Computed values

Task: estimate the PBEsol result for triclinic Fe$_2$Si$_8$As$_3$P$_5$ [P1] (ordering with P1 symmetry, 47% of pairs unlike).
Answer: relative energy vs. the P1 ordering with 58% heteroatomic pairs 4.391 meV atom⁻¹